Q: What does PBEsol+DMFT give for Sc3RhIr2Ge3 in Amm2, orthorhombic?
A: The γ is 7.632 mJ/(mol K²).

Q: What does PBEsol with the coupling to phonons give for AlB2-type NbB2 in P6/mmm?
A: The electronic specific heat coefficient γ is 4.06 mJ/(mol K²).
Experiment gives NbB2 (P6/mmm) a Sommerfeld coefficient of 2.361 mJ/(mol K²).

Task: estimate the first-order quasi-harmonic phonons in HSE06 (with r²SCAN's k-mesh correction) result for LiBe2GaSe4 in I-4, tetragonal.
Answer: average linear thermal expansion coefficient at 300 K (HSE06) 8.5 ppm/°C, HSE06 average coefficient of linear thermal expansion between 300 and 1000 K 10.1 ppm/°C, mode-averaged Gruneisen parameter ⟨γ⟩ from HSE06 at T = 300 K 0.86, (∂P/∂T)_V at 300 K (HSE06) 1.53 MPa/K, Reuss bulk modulus B_R at 300 K (HSE06) 59.2 GPa and isobaric molar heat capacity at 300 K using the HSE06 hybrid functional 171.2 J/(mol K)

Q: What does GGA-PBEsol give for SrSe in P63/mmc?
A: The lowest q = 0 optical phonon frequency ν_opt (minus sign if imaginary) is 79.59 cm^-1, the α_V/3 (300 K) is 14.31 ppm/°C, the in-plane (⊥ c) coefficient of linear thermal expansion at 300 K is 14.26 ppm/°C, the α_c at 300 K is 14.39 ppm/°C, the Grüneisen coefficient at a temperature of 300 K is 1.420 and the isobaric heat capacity C_p at T = 300 K is 49.46 J/(mol K).

Task: estimate the r²SCAN result for ordered Sc4.5In1.5N in P-3m1, trigonal.
Answer: distance to the convex hull 29 meV per atom, cohesive energy of the solid 4.77 eV atom⁻¹, Fermi-level density of states 0.66 per eV per atom, unrenormalized Sommerfeld coefficient γ_0 10.92 mJ/(mol K²) and ρ_calc 4.77 g/cm³

Task: estimate the r²SCAN result for BaAu3In in Cmcm.
Answer: distance to the convex hull 50 meV per atom, cohesive energy of the solid 3.51 eV atom⁻¹, Fermi-level density of states 0.35 per eV per atom, unrenormalized Sommerfeld coefficient γ_0 4.15 mJ/(mol K²), ρ_calc 10.89 g/cm³ and formation energy with SOC -0.563 eV atom⁻¹

Q: What does r²SCAN give for BaCaV2O7 in Pnma, orthorhombic?
A: The constant-volume heat capacity at 50 K is 48 J/(mol K), the constant-volume heat capacity at 100 K is 104 J/(mol K), the constant-volume heat capacity at 200 K is 170 J/(mol K), the constant-volume heat capacity at 298 K is 206 J/(mol K), the constant-volume heat capacity at 600 K is 250 J/(mol K) and the constant-volume heat capacity at 1000 K is 265 J/(mol K).

Task: estimate the r²SCAN, harmonic result for Sr2Zr7O16 in R-3, rhombohedral.
Answer: edge wavenumber ratio ν_high/ν_low for the first gap in the r2SCAN lattice vibration spectrum (1 in the absence of a gap) 1.04, ZPVE (r²SCAN) 65.2 meV per atom and entropy of lattice vibrations at 298 K at the r2SCAN level 468 J/(mol K)